First-principles data

Q: What does r2SCAN+rVV10 give for Na2HfCl6 in C2/m?
A: The unit-cell volume is 452.7 Å³ and the number of formula units Z is 2.